First-principles data

We ran r2SCAN50 on Al5P3Sb2 in R3m and found that its unit cell volume (hexagonal axes) is 695.8 Å³, its number of atoms in the cell is 30 and its volume per atom is 23.19 Å³. When CaRu2Zn2B in P4/mmm, No. 123 is calculated with DFT-PBEsol, the unit cell volume is 93.00 Å³, the number of atoms in the cell is 6 and the volume per atom is 15.50 Å³. When CsClF2 in C2/m, No. 12 is calculated with DFT-PBEsol, the unit-cell volume (8 atoms) is 225.2 Å³. We ran MACE-MPA-0 (machine-learned potential) on Nb3Co8 in C2/m, No. 12 and found that its cell volume (22 atoms) is 278.4 Å³. We ran DFT-HSE06 on ScTa3S6 in P6_3/mcm, No. 193 and found that its unit cell volume (Z = 2) is 371.0 Å³. When CuCrSbO4 in Imma, No. 74 is calculated with PBE+U, the cell volume V is 350.8 Å³ and the number of atoms in the cell is 28. We ran DFT-r2SCAN on Sr2AlSbO6 in R-3m, No. 166 and found that its volume of the unit cell (hexagonal axes, 60 atoms) is 711.6 Å³. When Y2Ni8Zn9 in R-3m is calculated with DFT-r2SCAN, the volume of the unit cell (hexagonal axes, Z = 3) is 779.2 Å³. When Y2IrAgC in P4/mmm, No. 123 is calculated with rMS-RPBEl, the volume of the conventional unit cell is 97.61 Å³ and the number of formula units Z is 1. When Co2VSi3 in P-4m2, No. 115 is calculated with PET-OMat-S (machine-learned potential), the conventional cell volume is 78.66 Å³ and the number of atoms in the cell is 6. We ran DFT-r2SCAN on MgMnBi in P2_1/m, No. 11 and found that its cell volume (Z = 2) is 135.7 Å³ and its volume per atom is 22.61 Å³. We ran DFT-PBE on BaAgAs in P6_3/mmc, No. 194 and found that its cell volume (Z = 2) is 173.3 Å³ and its volume per atom is 28.89 Å³. We ran DFT-r2SCAN on ordered BeSiAs1.5P0.5 in C2, No. 5 and found that its cell volume V (16 atoms) is 293.9 Å³ and its volume per atom is 18.37 Å³. We ran CAM-B3LYP on ZnInPS in R3m, No. 160 and found that its unit cell volume (hexagonal axes, 12 atoms) is 275.7 Å³ and its volume per atom is 22.97 Å³. We ran PET-MAD-S 1.6 (machine-learned potential) on rock-salt InP in Fm-3m and found that its cell volume V is 165.7 Å³ and its number of atoms in the cell is 8. We ran r2SCAN+rVV10 on r-BN in R3m, No. 160 and found that its volume of the conventional unit cell (hexagonal axes) is 52.48 Å³, its number of formula units Z is 3 and its volume per atom is 8.747 Å³.